DFT results

When ZrRu on a Ge(100) substrate is calculated with r2SCAN with HSE06 band edges (remark: this method failed its lab check), the electron barrier is 0.50 eV and the hole barrier is 0.15 eV.